First-principles data

We ran B3LYP on BaCuO5Sm2 (space group Pnma) (remark: 4f moments left out) and found that its spin moment of Cu is 0.67 μB.